Calculated properties

At the hybrid DFT (HSE06) level, interstitial Al in GaAl3N4 (Pm) shows an acceptor ionization energy (0/−) of 4.56 eV and an acceptor level (0/−) below E$_c$ of 0.37 eV.
According to r2SCAN with HSE06 band edges, a Mg substitutional on Sb in antimony(III) sulfate (Sb$_2$(SO$_4$)$_3$) (P2$_1$/c) (site 4e at 0.35 0.06 0.78) (remark: further charges may be stable) has an acceptor ionization energy (0/−) of 1.51 eV and an acceptor level (0/−) below E$_c$ of 4.07 eV.
At the r2SCAN with HSE06 band edges level, antisite Mg on the Ti sublattice in MgTi$_2$O$_2$(PO$_4$)$_2$ (P2$_1$/c) shows a double acceptor level (−/2−) above E$_v$ of 2.18 eV and a double acceptor level (−/2−) below E$_c$ of 2.89 eV.
At the r2SCAN with HSE06 band edges level, a Cr substitutional on Ga in BiGaTeO$_6$ (P312) (remark: further charges may be stable) shows a double donor level (2+/+) above E$_v$ of 0.28 eV, a double donor level (2+/+) below E$_c$ of 3.30 eV, a donor level (+/0) above E$_v$ of 0.97 eV, a donor ionization energy (+/0) of 2.61 eV, a transition level (0/2−) above E$_v$ of 3.04 eV and a transition level (0/2−) below E$_c$ of 0.54 eV.
At the DD-RSH-CAM level, a H interstitial defect in M-type lutetium tantalate shows a transition level (+/−) above E$_v$ of 4.95 eV and a transition level (+/−) below E$_c$ of 1.99 eV.
According to hybrid DFT (HSE06), a vacant La site in LaZnPO (P4/nmm) has an acceptor ionization energy (0/−) of 0.02 eV, an acceptor level (0/−) below E$_c$ of 1.42 eV, a double acceptor level (−/2−) above E$_v$ of 0.07 eV, a double acceptor level (−/2−) below E$_c$ of 1.36 eV, a triple acceptor level (2−/3−) above E$_v$ of 0.16 eV and a triple acceptor level (2−/3−) below E$_c$ of 1.27 eV.
According to r2SCAN with HSE06 band edges, a Dy substitutional on Ba in cubic perovskite barium zirconate (remark: further charges may be stable; 4f levels left out) has a donor level (+/0) above E$_v$ of 4.69 eV and a donor ionization energy (+/0) of 0.00 eV.
According to DFT (r2SCAN), a vacant Hf site neighboring a Ti substitutional on Hf in hafnia (HfO$_2$) (Pca2$_1$) (remark: Ti_Hf–v_Hf(-4) may not be converged; Ti_Hf–v_Hf(-5) may not be converged; Ti_Hf–v_Hf can rearrange into a lower defect) has a transition level (4−/5−) above E$_v$ of 4.16 eV.
According to hybrid DFT (HSE06), a S interstitial in GaPSeS$_3$ (P1) has a transition level (2+/0) above E$_v$ of 0.47 eV and a transition level (2+/0) below E$_c$ of 2.66 eV.
According to hybrid DFT (HSE06), B on Mg's site in MgO (Fm-3m) has a donor level (+/0) above E$_v$ of 5.66 eV, a donor ionization energy (+/0) of 0.89 eV, an acceptor ionization energy (0/−) of 6.26 eV and an acceptor level (0/−) below E$_c$ of 0.28 eV.
At the hybrid DFT (HSE06) level, a vacant Co site in 2H-silver cobalt oxide shows a triple acceptor level (2−/3−) above E$_v$ of 1.99 eV and a triple acceptor level (2−/3−) below E$_c$ of 0.77 eV.
According to DFT (r2SCAN), N at a substitutional site neighboring B at a substitutional site in diamond cubic silicon (Fd$\bar{3}$m) has an acceptor ionization energy (0/−) of 0.66 eV.
According to hybrid DFT (HSE06), a Zr substitutional on Y in YAM (Y$_4$Al$_2$O$_9$) (P2$_1$/c) (site 4e at 0.02 0.1 0.31) (remark: further charges may be stable) has a donor level (+/0) above E$_v$ of 5.42 eV, a donor ionization energy (+/0) of 0.62 eV, an acceptor ionization energy (0/−) of 5.45 eV and an acceptor level (0/−) below E$_c$ of 0.59 eV.
According to hybrid DFT (HSE06), a F interstitial defect neighboring a vacant Ga site in wurtzite gallium nitride (P6$_3$mc) (remark: v_Ga–F_i(-4) may not be converged; v_Ga–F_i can rearrange into a lower defect) has a transition level (2−/4−) above E$_v$ of 2.97 eV and a transition level (2−/4−) below E$_c$ of 0.22 eV.
At the hybrid DFT (HSE06) level, a Ni interstitial defect in melt-quenched amorphous In$_{40}$O$_{60}$ (mean over sites) (remark: this method failed its lab check; a learned potential made the glass) shows a triple donor level (3+/2+) above E$_v$ of 0.84 eV and a triple donor level (3+/2+) below E$_c$ of 1.28 eV.
At the DD-RSH-CAM level, antisite Te on the Bi sublattice in bismuth telluride (Bi$_2$Te$_3$) (C2/m) (site 4i at 0.23 0 0.69) shows a donor level (+/0) above E$_v$ of 0.41 eV and a donor ionization energy (+/0) of 0.00 eV.
At the r2SCAN with HSE06 band edges level, S on N's site in Be2PN3 (Cmc21) (site 8b at 0.16 0.17 0.38) shows a donor level (+/0) above E$_v$ of 5.08 eV, a donor ionization energy (+/0) of 1.25 eV, an acceptor ionization energy (0/−) of 5.14 eV, an acceptor level (0/−) below E$_c$ of 1.19 eV, a transition level (−/3−) above E$_v$ of 5.87 eV and a transition level (−/3−) below E$_c$ of 0.46 eV.
According to r2SCAN+rVV10 with HSE06 band edges, a vacant Cl site in TaI$_2$Cl$_3$ (P$\bar{1}$) (site 2i at 0.27 0.0 0.25) (remark: further charges may be stable) has a donor level (+/0) above E$_v$ of 1.64 eV and a donor ionization energy (+/0) of 0.80 eV.
At the hybrid DFT (HSE06) level, O vacancy in BaSbO(BO3) (Pnma) (site 4c at 0.41 0.25 0.58) (remark: further charges may be stable) shows a transition level (2+/0) above E$_v$ of 2.53 eV and a transition level (2+/0) below E$_c$ of 2.30 eV.
According to r2SCAN with HSE06 band edges, a Ho substitutional on Cu in Cu$_2$GaAlO$_4$ (P$\bar{3}$m1) (remark: further charges may be stable; 4f levels left out) has a double donor level (2+/+) above E$_v$ of 2.49 eV, a double donor level (2+/+) below E$_c$ of 0.40 eV, a donor level (+/0) above E$_v$ of 2.55 eV and a donor ionization energy (+/0) of 0.34 eV.
According to r2SCAN with HSE06 band edges, Se vacancy in Sc2Se3 (C2/m) (site 4i at 0.26 0 0.75) (remark: further charges may be stable) has a double donor level (2+/+) above E$_v$ of 1.35 eV, a double donor level (2+/+) below E$_c$ of 0.05 eV, a donor level (+/0) above E$_v$ of 1.39 eV and a donor ionization energy (+/0) of 0.01 eV.
At the hybrid DFT (HSE06) level, a vacant Pd site in Sr$_3$ZnPdO$_6$ (R$\bar{3}$c) (remark: further charges may be stable) shows a transition level (2−/4−) above E$_v$ of 1.83 eV and a transition level (2−/4−) below E$_c$ of 2.00 eV.
According to r2SCAN+rVV10 with HSE06 band edges, a Fe interstitial defect in molybdenite (molybdenum disulphide) (P6$_3$/mmc) has a double acceptor level (−/2−) above E$_v$ of 1.38 eV and a double acceptor level (−/2−) below E$_c$ of 0.10 eV.
At the PBE0 level, a vacant Ca site neighboring an O substitutional on F in α-calcium fluoride (remark: O_F–v_Ca(+1) can rearrange into a lower defect; the host may rearrange around O_F–v_Ca(+1); the host may rearrange around O_F–v_Ca(-1); O_F–v_Ca can rearrange into a lower defect) shows a transition level (+/−) above E$_v$ of 2.74 eV.
At the hybrid DFT (HSE06) level, a Zr substitutional on La neighboring a N substitutional on O in hexagonal lanthana (remark: the host may rearrange around N_O–Zr_La(+5); N_O–Zr_La(+5) may not be converged) shows a transition level (5+/3+) above E$_v$ of 1.61 eV and a transition level (5+/3+) below E$_c$ of 3.69 eV.
According to hybrid DFT (HSE06), antisite In on the Cu sublattice in delafossite copper indium oxide (remark: further charges may be stable) has a double donor level (2+/+) above E$_v$ of 0.23 eV, a double donor level (2+/+) below E$_c$ of 1.46 eV, a donor level (+/0) above E$_v$ of 1.11 eV and a donor ionization energy (+/0) of 0.58 eV.
At the r2SCAN with HSE06 band edges level, a F substitutional on S in scandium(III) sulfide (Sc$_2$S$_3$) (C2/m) (site 4i at 0.26 0 0.76) shows a donor level (+/0) above E$_v$ of 1.90 eV and a donor ionization energy (+/0) of 0.01 eV.
At the DD-RSH-CAM level, a Li substitutional on Be in Hg$_2$BeTe$_3$ (Cmc2$_1$) shows an acceptor ionization energy (0/−) of 0.02 eV and an acceptor level (0/−) below E$_c$ of 1.41 eV.
At the hybrid DFT (HSE06) level, a S substitutional on O neighboring a Cu substitutional on Zn in B4 zinc oxide (remark: Cu_Zn–S_O(+4) may not be converged; Cu_Zn–S_O can rearrange into a lower defect) shows a transition level (4+/2+) above E$_v$ of 0.22 eV and a transition level (4+/2+) below E$_c$ of 2.31 eV.
According to r2SCAN+rVV10 with HSE06 band edges, a H interstitial defect in HgInAsSe (R3m) has a donor level (+/0) above E$_v$ of 0.20 eV and a donor ionization energy (+/0) of 0.00 eV.
At the r2SCAN with HSE06 band edges level, Zn on Sr's site in Sr2ZnO3 (Pnma) (site 4c at 0.22 0.25 0.95) shows a donor level (+/0) above E$_v$ of 0.70 eV, a donor ionization energy (+/0) of 3.60 eV, an acceptor ionization energy (0/−) of 3.75 eV, an acceptor level (0/−) below E$_c$ of 0.54 eV, a double acceptor level (−/2−) above E$_v$ of 4.06 eV and a double acceptor level (−/2−) below E$_c$ of 0.24 eV.
At the r2SCAN with HSE06 band edges level, a vacant O site in Ca$_9$CdO$_{10}$ (C2/m) (site 8j at 0.25 0.1 0.25) (remark: further charges may be stable) shows a double donor level (2+/+) above E$_v$ of 2.25 eV, a double donor level (2+/+) below E$_c$ of 2.84 eV, a donor level (+/0) above E$_v$ of 2.93 eV and a donor ionization energy (+/0) of 2.16 eV.